Simulation summary

La2Y2SnGeO [Cmcm] was studied in DFT-r2SCAN, where its volume equals 26 Å³ per atom.